{"compound": "Ag4Sn2BiSb", "space_group": "F222", "method": "DFT-PBEsol", "cell volume (32 atoms) [Å³]": 746.1}